{"formula": "MgCa2O3", "sg": "P-3m1", "case": "Mg on the Ca site", "xc": "the study of a defect (r2SCAN, against HSE06's band edges, with one trapped carrier's self-interaction removed)", "defect formation energy at mid-gap under the most favorable growth conditions [eV]": 0.27}
{"formula": "FeMgH3", "sg": "Pm-3m", "xc": "r2SCAN meta-GGA", "maximum on-site magnetic moment [μ_B]": 0.87, "net magnetization [T]": 0.33, "unsigned degree of spin polarisation at E_F [%]": 100, "E(lowest non-FM order) − E(FM) [meV per magnetic atom]": 43}
{"formula": "marrite (PbAgAsS3)", "xc": "r2SCAN meta-GGA", "shear modulus G [GPa]": 11.7, "elastic modulus [GPa]": 31.4, "Poisson's ratio": 0.34, "ρ_calc [g/cm³]": 5.69, "hydrostatic bulk modulus [GPa]": 30.7, "universal anisotropy index (5G_V/G_R + K_V/K_R − 6)": 1.1, "experimental value": "density = 5.822 g/cm³ (marrite, X-ray density)"}
{"formula": "stannite SnHgCu2Se4", "sg": "I-42m", "case": "vanadium substituting for Sn, 1 in 5", "xc": "DFT (PBEsol)", "cell spin magnetic moment [μ_B]": 0.926, "highest spin moment of any atom [μ_B]": 1.019}
{"formula": "CuCaBaF6", "sg": "Imma", "case": "(010)-oriented surface, terminated by half a layer of F over BaCaF2, from the bulk band edges", "xc": "HSE06 hybrid DFT", "surface ionization potential (IP) [eV]": 8.17}
{"formula": "alpha-germanium monosulfide", "case": "S-site vacancy", "xc": "DD-RSH-CAM", "remark": "further charges may be stable", "(2+/0) CTL above the VBM [eV]": 0.57, "(2+/0) CTL below the CBM [eV]": 1.08, "acceptor ionization energy (0/-) [eV]": 1.09, "(0/-) CTL below the CBM [eV]": 0.56, "(-/2-) CTL above the VBM [eV]": 1.21, "(-/2-) CTL below the CBM [eV]": 0.44}
{"formula": "KTl2RhBr6", "sg": "P21/c", "xc": "r2SCAN+rVV10", "energy above the convex hull [meV per atom]": 39, "cohesion energy [eV atom⁻¹]": 3.00, "ρ_calc [g/cm³]": 5.54, "formation energy per atom including spin-orbit coupling [eV atom⁻¹]": -0.933}
{"formula": "apatite-type V3Ba5O12F", "case": "F on the O site, site 12i at 0.09 0.35 0.58", "xc": "r2SCAN with HSE06 band edges", "remark": "further charges may be stable", "emission FWHM at 300 K for hole capture in charge state 0 [eV]": 0.75}
{"formula": "Sn2InBr5", "sg": "I4/mcm", "case": "n-type conduction", "xc": "r2SCAN + spin-orbit coupling", "thermopower at 900 K for a doping level of 1e+18 cm⁻³ [uV/K]": -623, "thermopower at 900 K for a doping level of 1e+19 cm⁻³ [uV/K]": -426, "thermopower at 900 K for a doping level of 1e+20 cm⁻³ [uV/K]": -234, "thermopower at 900 K for a doping level of 1e+21 cm⁻³ [uV/K]": -98}
{"formula": "ordered SnTe0.2S0.8", "sg": "C2/m", "case": "n-type conduction", "xc": "r2SCAN + spin-orbit coupling", "remark": "The undoped crystal's own electrons and holes change the coefficient by 10 μV/K or more up to 10¹⁹ per cm³ at 300 K, up to 10²⁰ at 600 K and up to 10²⁰ at 900 K, and the second set's often at heavier doping and lower temperature too. Those values, of which some even have their sign reversed, hang on the gap, and on giving electrons and holes the same relaxation time. r2SCAN can close a real gap. HSE06 gives these bands no gap", "thermopower at 600 K for a doping level of 1e+18 cm⁻³ [uV/K]": -11, "thermopower at 600 K for a doping level of 1e+19 cm⁻³ [uV/K]": -75, "thermopower at 600 K for a doping level of 1e+20 cm⁻³ [uV/K]": -146, "thermopower at 600 K for a doping level of 1e+21 cm⁻³ [uV/K]": -61}
{"formula": "Pb2Ag5O6", "sg": "P-31m", "xc": "r2SCAN meta-GGA", "light transmittance τ_v of a 10 nm layer [%]": 60, "width of the photon-energy range with hyperbolic dispersion [eV]": 0.19, "absorptive part ε_2 of the interband dielectric function averaged from 800 to 2500 nm": 0.60}
{"formula": "PtCo8", "sg": "I4/mmm", "xc": "EAM (force field)", "bulk modulus K [GPa]": 180}
{"formula": "Pd8Mn", "sg": "I4/mmm", "xc": "DFT (PBEsol)", "mean density of states in a window of roughly ±0.2 eV centred on E_F [states/eV per atom]": 1.408, "degree of spin polarisation around E_F [%]": 14.69, "highest spin moment of any atom [μ_B]": 3.884}
{"formula": "ordered MoS0.4Se1.2Te0.4", "sg": "P3m1", "case": "on the lattice of Hf5S2Se6Te2", "xc": "DFT-LDA", "net spin moment [μB/atom]": 0.07}
{"formula": "ZrHf2Ge", "sg": "Cmcm", "xc": "r2SCAN meta-GGA", "colour parameter L*": 77, "a*": 4, "color parameter b*": 5, "CIE 1976 a,b chroma": 6}
{"formula": "AlSeAt", "sg": "C2/m", "xc": "HISS", "calculated energy gap [eV]": 2.30}
{"formula": "Ti3Ir", "sg": "Fm-3m", "xc": "r2SCAN meta-GGA", "net spin moment [μB/atom]": 0.00}
{"formula": "Ni2BaSiO6", "sg": "R-3m", "xc": "r2SCAN+U", "ρ_calc [g/cm³]": 4.99, "energy above the convex hull of competing phases [meV per atom]": 47, "DOS(E_F) [per eV per atom]": 0.07}
{"formula": "Rh12Y4Si", "sg": "Im-3m", "xc": "r2SCAN meta-GGA", "remark": "metallic, and in good metals electrons carry most of the heat", "bulk-to-shear modulus ratio": 3.06, "longitudinal sound velocity [km s⁻¹]": 5.12, "speed of sound (transverse waves) [km s⁻¹]": 2.44, "Debye-averaged speed of sound [km s⁻¹]": 2.74, "θ_D [K]": 323, "minimum lattice thermal conductivity [W/m·K]": 0.87}
{"formula": "ZnNi2O4", "sg": "I41/a", "case": "(110) surface", "xc": "r2SCAN meta-GGA", "remark": "on (110), with the saddle 0.15 eV below the gas", "energy barrier for dissociating gaseous NH3 on the surface (r²SCAN) [eV]": 0.00}
{"formula": "IrInSe3", "sg": "R-3", "case": "(2-1-16)-oriented surface, terminated by Se over Se and In2Ir2Se2", "xc": "r2SCAN+rVV10", "surface energy [J/m²]": 0.62}
{"formula": "RhCa2N2", "sg": "I4/mmm", "xc": "r2SCAN meta-GGA", "calcium electric field gradient (V_zz) [×10²¹ V/m²]": 0.97, "EFG asymmetry parameter η at the Ca site": 0.00, "Ca quadrupolar coupling constant C_Q (absolute value) [MHz]": 0.958, "highest zero-field quadrupole resonance frequency of the Ca nuclei [MHz]": 0.205, "rhodium electric field gradient (V_zz) [×10²¹ V/m²]": -15.7, "EFG asymmetry parameter η at the Rh site": 0.00}
{"formula": "V3N", "sg": "P6_322", "case": "on the lattice of Fe3N", "xc": "DFT (PBEsol)", "mean density of states in a window of roughly ±0.2 eV centred on E_F [states/eV per atom]": 1.088}
{"formula": "Bi2O2Se", "sg": "C2/c", "case": "O vacancy", "xc": "r2SCAN+rVV10 with HSE06 band edges", "remark": "further charges may be stable", "(2+/0) CTL above the VBM [eV]": 1.39, "(2+/0) CTL below the CBM [eV]": 0.22}
{"formula": "WVSiGe3", "sg": "Cm", "xc": "PET-OMAD-S (machine-learned potential)", "ΔE_f [eV atom⁻¹]": -0.20}
{"formula": "Fe5Pd", "sg": "Cmme", "xc": "r2SCAN meta-GGA", "remark": "the magnetic order is undecided", "net spin moment [μB/atom]": 2.31}
{"formula": "CuK2AsSe4", "sg": "Fddd", "case": "(001)-oriented surface", "xc": "r2SCAN meta-GGA", "surface energy [J/m²]": 0.18}
{"formula": "dinickel nitride", "sg": "Pbcn", "case": "on the lattice of Mn2N", "xc": "r2SCAN meta-GGA", "mean NN distance [angstrom]": 1.891, "Ni-site bond length averaged over the 3 nearest neighbours [angstrom]": 1.954}
{"formula": "Sn4CrTi2", "sg": "Pbcm", "xc": "PET-OMat, harmonic, on a structure that the potential relaxed and DFT didn't", "wavenumber of the lowest-lying q = 0 optical phonon computed with an ML potential (negative for an unstable mode) [cm-1]": -18, "MLIP highest zone-center phonon frequency without the non-analytical correction [cm-1]": 267, "minimum phonon frequency over cell-doubling q-points with a machine-learned interatomic potential (negative values denote imaginary frequencies) [cm-1]": -18, "frequency of the most unstable phonon mode with a machine-learned interatomic potential (negative, or 0 if all modes are stable) [cm-1]": -18, "MLIP maximum phonon frequency [cm-1]": 267}
{"formula": "ordered Zn0.25Cd0.75S0.25Se0.5Te0.25", "sg": "Cm", "case": "+1% uniaxial strain along [010]", "xc": "DFT (PBEsol)", "volume per atom [A^3/atom]": 27.1}
{"formula": "Pd6DyNaO8", "sg": "Pm-3", "xc": "r2SCAN meta-GGA", "bulk-to-shear modulus ratio": 3.47, "longitudinal sound velocity [km s⁻¹]": 5.49, "speed of sound (transverse waves) [km s⁻¹]": 2.50, "Debye-averaged speed of sound [km s⁻¹]": 2.82, "θ_D [K]": 368, "minimum lattice thermal conductivity [W/m·K]": 1.1}
{"formula": "MnSbS2", "sg": "R-3m", "xc": "r2SCAN meta-GGA", "total DOS at the Fermi energy calculated with SOC [per eV per atom]": 0.47}